compound  symmetry  system  functional  remark  highest phonon wavenumber at q = 0 (without LO–TO splitting) [cm-1]
BaO$_{7}$Te$_{2}$Zn  Ama2, orthorhombic  (001) in-plane biaxial strain of -3%, no out-of-plane cell relaxation  r2SCAN  without LO-TO splitting  825
Zr2Si3C5  Imm2  -  r2SCAN  without LO-TO splitting  887